Simulation summary

rhombohedral GaAl₂Lu₂N₅ [R3̄m] ([11̄00] axis strained uniaxially by -1.2%) was studied in r2SCAN meta-GGA, where its lowest optical phonon frequency at Γ (imaginary shown as negative) equals 60.86 cm⁻¹, its average electronic part of the relative permittivity equals 7.063 and its isotropically averaged refractive index n(λ → ∞) equals 2.658.

normal spinel dimagnesium titanate was studied in r2SCAN meta-GGA, where its E(VB) − E(VB−1) equals 0.00 eV.

triclinic MoGaCuO₅ [P1̄] was studied in r2SCAN meta-GGA, where its mass density equals 5.47 g/cc, its energy above the lowest-energy combination of other phases equals 26 meV atom⁻¹ and its energy of cohesion equals 5.09 eV/atom.

FrRhF6 [R-3] was studied in r2SCAN meta-GGA, where its first-neighbor distance r(Rh–F) equals 1.87 angstrom and its first-neighbor distance r(Fr–F) equals 3.17 angstrom.

orthorhombic Mo₂WNbSi₂Ge₆ [Imm2] was studied in DFT-LDA (remark: doubtful: it includes the strain energy of another functional's geometry), where its ΔHf equals -0.28 eV/atom.

Within r²SCAN+rVV10, rhombohedral SiAsPo₃ [R3̄] is found to have a principal component of the electric field gradient at the arsenic site of 3.13 ×10²¹ V/m², a (Vxx − Vyy)/Vzz at the As site of 0.00, an As quadrupolar coupling constant CQ (absolute value) of 23.5 MHz, a highest pure quadrupole resonance frequency of arsenic of 11.8 MHz, a principal component of the electric field gradient at the silicon site of -2.96 ×10²¹ V/m² and a (Vxx − Vyy)/Vzz at the Si site of 0.00.

Within PET-MAD-S 1.6 (machine-learned potential), monoclinic MgCu₂SiSe₂Te₂ [C2] is found to have a lowest optical phonon frequency at Γ (imaginary shown as negative) of 59.60 cm⁻¹.

Within r²SCAN+rVV10, Cs3KAu2Sb2 [Pm] is found to have a ΔE_hull of 10 meV atom⁻¹, an energy of cohesion of 2.66 eV/atom, a mass density of 5.72 g/cc and a formation energy E_f calculated with spin–orbit coupling (SOC) of -0.598 eV/atom.

Within r2SCAN meta-GGA, orthorhombic CuBSeS [I2₁2₁2₁] is found to have a ΔE_hull of 37 meV atom⁻¹, an energy of cohesion of 4.20 eV/atom and a mass density of 4.99 g/cc.

Within HSE06 hybrid DFT, a Hᵢ center in a-La₁₈.₁₈Si₁₈.₁₈O₆₃.₆₄ (at.%) (mean across sites) (remark: this method failed its lab check; a learned potential made the glass) is found to have a donor level (+/0) above Ev of 5.11 eV, a donor level (+/0) below Ec of 0.72 eV, an acceptor level (0/−) above Ev of 2.43 eV, an acceptor level (0/−) below Ec of 3.40 eV, a transition level (+/−) above Ev of 3.77 eV and a transition level (+/−) below Ec of 2.06 eV.

Within r²SCAN+rVV10, monoclinic LaBa₅S₆ [C2/m] is found to have a Ba 5d PDOS at EF (states/eV/Ba atom) of 0.39, a La 5d PDOS at EF (states/eV/La atom) of 0.50, a La 4f PDOS at EF (states/eV/La atom) of 0.069 and a S 3p PDOS at EF (states/eV/S atom) of 0.022.

Within r²SCAN with HSE06 band edges, a Co_{Zn} center in LiNbO3-type zinc metatitanate [R3c] (remark: further charges may be stable) is found to have a PL FWHM (300 K, electron capture, initial charge +2) of 0.52 eV.

trigonal CrPrTeO₆ [P3̄1c] was studied in r²SCAN+U (remark: without scattering by spins), where its κL along a at 300 K (BTE, r2SCAN+U) equals 8.21 W/m-K, its b-axis lattice thermal conductivity κl at T = 300 K from Boltzmann transport theory at the r²SCAN+U level equals 8.21 W/m-K, its c-axis lattice thermal conductivity at 300 K from the Boltzmann transport equation with r2SCAN+U equals 6.71 W/m-K, its maximum directional κL at 300 K from the r2SCAN+U phonon Boltzmann transport equation equals 8.21 W/m-K and its directionally averaged isotopically pure lattice thermal conductivity κ_lat at 300 K from the Boltzmann transport equation with r²SCAN+U equals 7.76 W/m-K.

tetragonal Al₃Ru₄Mn [P4/mmm] was studied in r2SCAN meta-GGA, where its Bader partial charge averaged over Mn sites equals 0.73 e, its Bader partial charge averaged over Ru sites equals -1.71 e and its Bader partial charge averaged over Al sites equals 2.04 e.

orthorhombic Li₂RbSb [Amm2] was studied in SevenNet-0 (machine-learned potential), where its lowest optical phonon frequency at Γ (imaginary shown as negative) equals 23.79 cm⁻¹.

Lu2CuO4 [I4/mmm] was studied in r2SCAN meta-GGA, where its B/G ratio equals 2.76, its longitudinal sound velocity vL equals 5.14 km s⁻¹, its transverse elastic wave velocity vt equals 2.54 km s⁻¹, its average speed of sound equals 2.85 km s⁻¹, its characteristic Debye temperature Θ equals 374 K and its theoretical minimum κL equals 1.1 W/m-K.

Within r²SCAN+U, monoclinic nickel(II) metavanadate (NiV₂O₆) [C2/c] (600 K) is found to have a lattice thermal conductivity along the a axis within a single 100 nm grain of 1.6 W/m-K, a single-grain lattice thermal conductivity κl (b axis, 100 nm grain) of 1.6 W/m-K and a single-grain lattice thermal conductivity κl (c axis, 100 nm grain) of 2.4 W/m-K.

Within r²SCAN+U, hexagonal yttrium nickelate (YNiO₃) [P6₃cm] is found to have an Y 4d PDOS at EF (states/eV/Y atom) of 0.002, a Ni 3d PDOS at EF (states/eV/Ni atom) of 0.052 and an O 2p PDOS at EF (states/eV/O atom) of 0.050.

Within r2SCAN meta-GGA, tetragonal Ga₂RuCoLa [I4̄m2] is found to have a L* of 76, an a* value of 2, a CIELAB yellow-blue coordinate b* of 4 and a CIELAB chroma of 4.

Within r2SCAN meta-GGA, CoB [Pnma] (-3% biaxial strain in the (010) plane) is found to have a lowest optical phonon frequency at Γ (imaginary shown as negative) of 206.4 cm⁻¹.

orthorhombic Au₂YSi [Cmcm] was studied in r2SCAN meta-GGA, where its g(EF) equals 0.36 per eV per atom.

The (001) surface of RhCo [I41/amd] (12.9 Å film) was studied in BLYP, where its mean density of states in a window of roughly ±0.2 eV centred on EF equals 1.725 states/eV per atom, its spin polarization near the Fermi level equals -17.34 % and its maximum local spin moment equals 1.742 μB.

Within DFT (PBEsol), VTaNbIr [F-43m] is found to have a B0 of 248 GPa.

rhombohedral KCsO [R3m] was studied in r2SCAN meta-GGA, where its r²SCAN energy gap without spin-orbit interaction equals 1.82 eV.

Ba3Re2O9 [R-3m] was studied in HSE06 hybrid DFT, where its V/N equals 14.1 Å³/atom.

CaMgTi2O6 [C2/c] was studied in r2SCAN meta-GGA, where its electron occupation of the 3d subshell per titanium atom equals 2.0, its occupied Ti 3d band center relative to the valence band maximum equals -2.54 eV, its electron occupation of the 2p subshell per oxygen atom equals 5.1 and its occupied O 2p band center relative to the valence band maximum equals -1.73 eV.

rhombohedral Ga₂CaSb₂ [R3̄m] was studied in r²SCAN+rVV10, where its electron occupation of the 4s subshell per gallium atom equals 1.1, its EF-referenced center of mass of the occupied Ga 4s partial DOS equals -7.38 eV, its electron occupation of the 4p subshell per gallium atom equals 2.0, its electron occupation of the 5s subshell per antimony atom equals 1.5, its EF-referenced center of mass of the occupied Sb 5s partial DOS equals -10.08 eV and its electron occupation of the 5p subshell per antimony atom equals 3.9.

orthorhombic TlNaSiO₄ [Pnma] was studied in r2SCAN meta-GGA, where its ΔE_hull equals 0.0 meV atom⁻¹, its energy of cohesion equals 4.78 eV/atom, its mass density equals 5.89 g/cc and its formation energy E_f calculated with spin–orbit coupling (SOC) equals -2.022 eV/atom.

Within r²SCAN+rVV10 with HSE06 band edges, a Se_{Br} center in tetragonal cuprous aluminum tetrabromide (CuAlBr₄) [P4̄2c] (in equilibrium with the competing phases the host would decompose into) (remark: further charges may be stable) is found to have a formation energy for EF in the middle of the band gap of 0.94 eV.

Within r2SCAN meta-GGA, the (Hᵢ + Sr_{La}) complex in hexagonal lanthanum(III) oxide is found to have a transition level (0/2−) above Ev of 2.73 eV.

monoclinic LuBaF₅ [C2/c] was studied in r2SCAN meta-GGA, where its principal component of the electric field gradient at the barium site equals 5.22 ×10²¹ V/m², its (Vxx − Vyy)/Vzz at the Ba site equals 0.88, its Ba quadrupolar coupling constant CQ (absolute value) equals 29.8 MHz, its highest pure quadrupole resonance frequency of barium equals 16.7 MHz, its principal component of the electric field gradient at the lutetium site equals -11.6 ×10²¹ V/m² and its (Vxx − Vyy)/Vzz at the Lu site equals 0.75.

The (Si_{In} + N_{P}) complex in indium monophosphide (InP) was studied in HSE06 hybrid DFT, where its Eb (positive if bound) for Fermi energy at the valence band edge equals -0.02 eV, its Eb (positive if bound) for Fermi energy at mid-gap equals -0.02 eV, its Eb (positive if bound) for Fermi energy at the conduction band edge equals -0.02 eV and its Eb (positive if bound) for neutral pair from neutral constituents equals -0.02 eV.